Simulation summary

| Crystal | Symmetry | Case | Functional | Remark | Result |
|---|---|---|---|---|---|
| α-SnO | - | [110] axis strained uniaxially by -1.2% | MVS | - | DOS within ~0.2 eV of EF 0.049 states/eV per atom |
| Ca3Ni6GaB2 | R-3m | - | r²SCAN | - | calculated band gap 0.0 eV |
| glassy O60Sn20Zn20 | - | interstitial O | HSE06 | this method failed its lab check; a learned potential made the glass | site-to-site standard deviation of the ε(+1/0) transition level relative to the valence band maximum 0.14 eV; site-to-site standard deviation of the ε(0/-1) transition level relative to the valence band maximum 0.21 eV; site-to-site standard deviation of the ε(-1/-2) transition level relative to the valence band maximum 0.16 eV; site-to-site standard deviation of the ε(0/-2) transition level relative to the valence band maximum 0.15 eV |
| I-42d CuInSe2(110) on I-42d CuGaSe2(110) | - | - | r2SCAN+rVV10 with HSE06 band edges | this method missed its lab check | barrier height for electrons going from CuGaSe2 to CuInSe2 -0.56 eV |
| TiTaRh2 | P4/mmm | - | r²SCAN | - | mean Bader charge on titanium atoms 1.48 e; mean Bader charge on tantalum atoms 1.05 e; mean Bader charge on rhodium atoms -1.26 e |
| Sc4Rh2CuIn | R-3m | - | r²SCAN | - | Vzz at the In nucleus -1.06 ×10²¹ V/m²; EFG asymmetry (In) 0.00; In quadrupolar coupling constant CQ (absolute value) 19.7 MHz; highest-frequency In NQR line 3.29 MHz |
| Fe11Co2Rh3 | Pm-3m | double counting: fixed, bands: r2scan, kelvin: 600 | r2SCAN+DMFT at 600 K with a fixed double counting | - | smaller of the magnetic-ion shares of the valence and conduction band edge states in DMFT, taken as 0 when no gap exists or a wide band sets it 0.00 %; mean long-time local moment on iron in dynamical mean-field theory 2.24 μ_B |
| DyOI | P4/nmm | - | r2SCAN+rVV10 | - | electron density-of-states effective mass 5.1 m_e; Nc at 300 K 2.9e+20 per cm³; ΔE to next CB 0.00 eV; effective mass of holes 0.69 m_e; hole density-of-states effective mass 3.5 m_e; effective DOS Nv (T = 300 K) 1.7e+20 per cm³ |